DFT results

Within r²SCAN, rhombohedral LaNi2Cu (space group R-3m) is found to have a permittivity at 633 nm (ε1) of -3.1 and a permittivity at 633 nm (ε2) of 22.